At the DFT-PBE level, tetragonal AlLa2MnO6 (No. 123) shows a cell volume of 114.6 Å³, a number of formula units Z of 1 and a volume per atom of 11.46 Å³. According to HSE06+D3(BJ), tetragonal STaTi (No. 129) has a cell volume V (Z = 2) of 92.26 Å³ and a volume per atom of 15.38 Å³.